We ran r2SCAN on 2-MnP4 and found that its hole polaron binding energy (Fröhlich model) is 13 meV and its binding energy Eb of the Frohlich electron polaron is 13 meV. When Cu2ZnSiSeS3 (Cm, #8) is calculated with r2SCAN, the hole polaron binding energy (Fröhlich model) is 24 meV and the binding energy Eb of the Frohlich electron polaron is 12 meV.